WOF4 (space group I4) by r2SCAN+rVV10 → phonon entropy at 50 K 18.0 J/(mol K), phonon entropy at 100 K 48.6 J/(mol K), phonon entropy at 200 K 102.6 J/(mol K), phonon entropy at 298 K 144.6 J/(mol K), phonon entropy at 600 K 233.4 J/(mol K), phonon entropy at 1000 K 306.0 J/(mol K) [measured: WOF4 (C2/m): standard entropy = 42 cal/(mol K) (298 K)]
CrWO3 (space group No. 14) by r2SCAN+U → phonon entropy at 50 K 5.0 J/(mol K), phonon entropy at 100 K 20.5 J/(mol K), phonon entropy at 200 K 58.0 J/(mol K), phonon entropy at 298 K 92.0 J/(mol K), phonon entropy at 600 K 167.0 J/(mol K), phonon entropy at 1000 K 228.0 J/(mol K)
H (hydrogen) (space group No. 205) by r2SCAN+rVV10 (remark: At 298 K the displacement of H is too large for harmonic theory to hold) → phonon entropy at 50 K 0.24 k_B per atom, phonon entropy at 100 K 1.05 k_B per atom, phonon entropy at 200 K 2.43 k_B per atom, phonon entropy at 298 K 3.36 k_B per atom, phonon entropy at 600 K 5.05 k_B per atom, phonon entropy at 1000 K 6.33 k_B per atom
CuPtS4 (space group No. 15) by r2SCAN+rVV10 → phonon entropy at 50 K 22.8 J/(mol K), phonon entropy at 100 K 59.4 J/(mol K), phonon entropy at 200 K 125.4 J/(mol K), phonon entropy at 298 K 175.2 J/(mol K), phonon entropy at 600 K 272.4 J/(mol K), phonon entropy at 1000 K 347.4 J/(mol K)
orthorhombic barium hydride (BaH2) by DFT-r2SCAN → phonon entropy at 50 K 9.9 J/(mol K), phonon entropy at 100 K 23.4 J/(mol K), phonon entropy at 200 K 42.0 J/(mol K), phonon entropy at 298 K 57.9 J/(mol K), phonon entropy at 600 K 96.9 J/(mol K), phonon entropy at 1000 K 131.4 J/(mol K) [measured: standard entropy = 63 J/(mol K) (orthorhombic)]
GaOF (space group No. 92) by DFT-r2SCAN → phonon entropy at 50 K 3.6 J/(mol K), phonon entropy at 100 K 13.8 J/(mol K), phonon entropy at 200 K 37.8 J/(mol K), phonon entropy at 298 K 58.5 J/(mol K), phonon entropy at 600 K 103.2 J/(mol K), phonon entropy at 1000 K 139.8 J/(mol K)
LaYGa2O6 (space group No. 26) by DFT-r2SCAN → phonon entropy at 50 K 10 J/(mol K), phonon entropy at 100 K 46 J/(mol K), phonon entropy at 200 K 129 J/(mol K), phonon entropy at 298 K 201 J/(mol K), phonon entropy at 600 K 354 J/(mol K), phonon entropy at 1000 K 477 J/(mol K)
Na2ZnGe2S6 (space group No. 9) by DFT-r2SCAN → phonon entropy at 50 K 43 J/(mol K), phonon entropy at 100 K 120 J/(mol K), phonon entropy at 200 K 251 J/(mol K), phonon entropy at 298 K 345 J/(mol K), phonon entropy at 600 K 526 J/(mol K), phonon entropy at 1000 K 664 J/(mol K)
La3O4Br (space group No. 63) by DFT-r2SCAN → phonon entropy at 50 K 29.6 J/(mol K), phonon entropy at 100 K 80.8 J/(mol K), phonon entropy at 200 K 168.8 J/(mol K), phonon entropy at 298 K 234.4 J/(mol K), phonon entropy at 600 K 364.0 J/(mol K), phonon entropy at 1000 K 464.0 J/(mol K)
Sr4FeRuO8 (space group No. 65) by r2SCAN+U → phonon entropy at 50 K 22 J/(mol K), phonon entropy at 100 K 90 J/(mol K), phonon entropy at 200 K 225 J/(mol K), phonon entropy at 298 K 333 J/(mol K), phonon entropy at 600 K 552 J/(mol K), phonon entropy at 1000 K 725 J/(mol K)
PbZrS3 (space group No. 62) by DFT-r2SCAN → phonon entropy at 50 K 29.5 J/(mol K), phonon entropy at 100 K 67.5 J/(mol K), phonon entropy at 200 K 131.0 J/(mol K), phonon entropy at 298 K 175.0 J/(mol K), phonon entropy at 600 K 259.0 J/(mol K), phonon entropy at 1000 K 322.0 J/(mol K)
Sm(OH)2Cl (space group Pnma) by DFT-r2SCAN → phonon entropy at 50 K 9.6 J/(mol K), phonon entropy at 100 K 31.8 J/(mol K), phonon entropy at 200 K 76.2 J/(mol K), phonon entropy at 298 K 112.8 J/(mol K), phonon entropy at 600 K 192.0 J/(mol K), phonon entropy at 1000 K 256.8 J/(mol K)